Ca2CoTeO6 (space group P21/c) by r2SCAN+U -> C11 231 GPa, C12 100 GPa, C13 106 GPa, C22 238 GPa, C23 110 GPa, C33 224 GPa
Au3SrGe2 (space group C2/m) by r2SCAN -> interband ε2 at 3 eV 9.8, interband ε2 at 5 eV 6.3
ullmannite-type IrSbSe (space group P213), (001) surface, 12.4 Å film by SCAN -> surface EA 4.64 eV
LaCu2Si (space group R-3m) by r2SCAN (remark: metallic, and in good metals electrons carry most of the heat) -> bulk modulus divided by modulus of rigidity 2.24, longitudinal wave velocity 4.77 km/s, transverse wave speed cT 2.53 km/s, vm 2.82 km/s, Debye temperature TD 318 K, κ_min 0.78 W m-1 K-1